Compound  Functional  Remark  Result
monoclinic Nb2Se(001)/monoclinic AlWO4(20-1) interface  r2SCAN+rVV10  this method failed a lab check: work of separation  work of separation 0.848 J/m^2
rock-salt MgO(100)/rhombohedral AgInO2(01-12) interface  r2SCAN+rVV10  -  work of separation 0.897 J/m^2; minimum atom–atom distance between film and substrate 2.15 angstrom; interface dipole Δ -0.846 eV
trigonal Mg4Ta2O9(0001)/layered LiNbO2(0001) interface  r2SCAN+rVV10  -  work of separation 2.57 J/m^2; minimum atom–atom distance between film and substrate 1.96 angstrom; interface dipole Δ 1.00 eV
Sn(100) on an α-MoB-type WB(110) substrate  r2SCAN+rVV10  -  work of separation 1.63 J/m^2; work of adhesion (capped at twice the metal surface energy) 1.19 J/m^2; θc 0 deg; equilibrium interfacial distance d0 2.14 angstrom
tetragonal YSi2(001)/cubic CaF2(111) interface  r2SCAN+rVV10  this method failed a lab check: work of separation  work of separation 0.362 J/m^2
orthorhombic BaGeO3(001)/cubic Si(110) interface  r2SCAN+rVV10  -  work of separation 1.08 J/m^2; minimum atom–atom distance between film and substrate 1.76 angstrom; interface dipole Δ -3.18 eV
tetragonal CdZnTe2(100) [zincblende (110)]/cubic LaP(100) interface  r2SCAN+rVV10  -  work of separation 0.76 J/m^2; minimum atom–atom distance between film and substrate 2.59 angstrom; interface dipole Δ 1.34 eV
C2/c BiO2(111) on P41212 TeO2(110)  r2SCAN+rVV10  -  work of separation 0.985 J/m^2; minimum atom–atom distance between film and substrate 1.89 angstrom; interface dipole Δ 1.43 eV
cubic SrF2(111)/tetragonal Cu2HgSiTe4(110) interface  r2SCAN+rVV10  -  work of separation 0.263 J/m^2; minimum atom–atom distance between film and substrate 2.00 angstrom; interface dipole Δ -0.868 eV
I-42d ZnGeAs2(100) on I-42d ZnSiAs2(100), fit 3  r2SCAN+rVV10  -  work of separation 2.27 J/m^2; d_min across the interface 2.35 angstrom
P63/mcm Zr5Si3(10-10) on R3m MoS2(0001)  r2SCAN+rVV10  this method failed a lab check: work of separation  work of separation 1.92 J/m^2
orthorhombic AlO2H(100)/hexagonal Al5C3N(0001) interface  r2SCAN+rVV10  -  work of separation 0.910 J/m^2; minimum atom–atom distance between film and substrate 1.10 angstrom; interface dipole Δ -1.16 eV
cubic RbH(110)/tetragonal LiOH(001) interface  r2SCAN+rVV10  -  work of separation 0.43 J/m^2; minimum atom–atom distance between film and substrate 1.59 angstrom; interface dipole Δ 0.42 eV
P21/c NdSe2(10-2) on R-3m CaGa2As2(10-14)  r2SCAN+rVV10  -  work of separation 0.83 J/m^2; minimum atom–atom distance between film and substrate 2.42 angstrom; interface dipole Δ 1.41 eV
marcasite-type CuSe2(010)/cubic Rb2PbCl6(110) interface  r2SCAN+rVV10  this method failed a lab check: work of separation  work of separation 0.301 J/m^2
cubic K2SiF6(111)/hexagonal perovskite Ba5Nb4O15(0001) interface  r2SCAN+rVV10  -  work of separation 0.822 J/m^2; minimum atom–atom distance between film and substrate 2.78 angstrom; interface dipole Δ 0.840 eV